Computed values

Within EAM (force field), tetragonal Pt₃Ag (space group P4/mmm) is found to have a volume of the conventional unit cell of 61.20 Å³, a number of atoms in the cell of 4 and a volume per atom of 15.30 Å³.
Within DFT (r2SCAN), triclinic CuNi₂O₄ (space group P1̄) is found to have a cell volume V (7 atoms) of 70.49 Å³ and a volume per atom of 10.07 Å³.
delafossite CuInO₂ was studied in DFT (LDA), where its unit cell volume (hexagonal axes, 12 atoms) equals 159.4 Å³ and its volume per atom equals 13.28 Å³.
Within DFT-PBEsol, ScZnAlO4 (space group R3m) is found to have a cell volume V (hexagonal axes, Z = 3) of 225.0 Å³.
Within SevenNet-0 (machine-learned potential), PdSb3 (space group Im-3) is found to have a unit cell volume of 864.8 Å³, a number of atoms in the cell of 32 and a volume per atom of 27.03 Å³.
Within DFT (r2SCAN), Cu2CdSiSeS3 (space group Cm) is found to have a volume of the conventional unit cell (Z = 2) of 317.8 Å³.
CoAsS (space group Pmn21) was studied in DFT-PBE, where its unit-cell volume (Z = 2) equals 89.40 Å³.
cubic LaP₂ (space group Fm3̄m) was studied in rSCAN, where its volume of the conventional unit cell (Z = 4) equals 317.5 Å³ and its volume per atom equals 26.46 Å³.
Within rev-vdW-DF2, Cs2Rb2O (space group Pbam) is found to have a unit-cell volume of 558.6 Å³ and a number of atoms in the cell of 10.
tetragonal Li₈Sn (space group I4/mmm) was studied in PET-OMat-S (machine-learned potential), where its volume of the unit cell equals 340.9 Å³, its number of formula units Z equals 2 and its volume per atom equals 18.94 Å³.
Within DFT (r2SCAN), monoclinic Si₃B₂₂C₄ (space group Cm) is found to have a volume of the conventional unit cell of 475.6 Å³, a number of atoms in the cell of 58 and a volume per atom of 8.200 Å³.
orthorhombic Ta₂CSi (space group Pmm2) was studied in SCAN, where its cell volume equals 56.88 Å³ and its number of atoms in the cell equals 4.
Within r2SCAN+rVV10, triclinic Be₂In₂Al₂SeS₇ (space group P1) is found to have a cell volume V of 292.2 Å³ and a number of formula units Z of 1.
Within hybrid DFT (HSE06), rhombohedral ZnAlPS (space group R3m) is found to have a cell volume V (hexagonal axes) of 242.5 Å³, a number of formula units Z of 3 and a volume per atom of 20.21 Å³.
tetragonal Pt₆AgIn (space group P4/mmm) was studied in MACE-MPA-0 (machine-learned potential), where its cell volume (8 atoms) equals 130.3 Å³.
hexagonal RhGe (space group P6₃mc) was studied in DFT (r2SCAN), where its unit cell volume (Z = 2) equals 81.63 Å³.
orthorhombic Li₆C₃Cl₂ (space group Pbca) was studied in hybrid DFT (HSE06), where its unit-cell volume (44 atoms) equals 611.2 Å³.
Within DFT-PBEsol, Rb2PtC2 (space group P-3m1) is found to have a unit cell volume of 128.0 Å³ and a number of atoms in the cell of 5.
trigonal Zn₈S₇Se (space group P3m1) was studied in Stillinger-Weber (force field), where its conventional cell volume equals 322.9 Å³ and its number of formula units Z equals 1.
Within r2SCAN+rVV10, orthorhombic SnGeTeSe (space group Pmn2₁) is found to have a volume of the conventional unit cell of 223.1 Å³ and a number of atoms in the cell of 8.
WFeRu6 (space group P4/mmm) was studied in PET-OMat-S (machine-learned potential) (remark: not the ground state), where its cell volume V (8 atoms) equals 110.2 Å³.
orthorhombic As₂S₂Se (space group Pnnm) was studied in DFT (r2SCAN), where its volume of the unit cell equals 233.1 Å³ and its number of formula units Z equals 2.
Within r2SCAN+rVV10, Ag2BaSnSe4 (space group I222) is found to have a volume of the unit cell of 444.5 Å³ and a number of atoms in the cell of 16.
Zr₆Ni₁₆Si₇ G-phase was studied in DFT-PBE, where its cell volume V equals 1502 Å³ and its number of atoms in the cell equals 116.
Within DFT (r2SCAN), Zr2Ta3Rh (space group P63/mmc) is found to have a volume of the conventional unit cell (Z = 2) of 231.4 Å³.
Within optB86b-vdW, orthorhombic Li₂Mo₂O₅(SeO₃)₂ (space group Pmn2₁) is found to have a conventional cell volume of 2662 Å³, a number of formula units Z of 12 and a volume per atom of 13.05 Å³.
Within DFT (LDA), tetragonal RbCuAlN₂ (space group P4̄m2) is found to have a cell volume of 80.45 Å³ and a number of formula units Z of 1.
cubic Ga₄AsP₃ (space group P4̄3m) was studied in DFT (r2SCAN), where its unit cell volume equals 166.8 Å³ and its number of atoms in the cell equals 8.
orthorhombic CsTmSiS₄ (space group P2₁2₁2₁) was studied in r2SCAN+rVV10, where its conventional cell volume equals 725.2 Å³ and its number of atoms in the cell equals 28.
Within BEEF-vdW, CsCl-type TlBr (space group Pm3̄m) is found to have a conventional cell volume of 69.66 Å³ and a number of formula units Z of 1.
trigonal NaCu₂S₂ (space group P3̄m1) was studied in DFT (r2SCAN), where its volume of the conventional unit cell equals 85.30 Å³, its number of formula units Z equals 1 and its volume per atom equals 17.06 Å³.
hexagonal LaRh₃Pt₂ (space group P6/mmm) was studied in DFT (r2SCAN), where its unit cell volume (Z = 1) equals 107.2 Å³.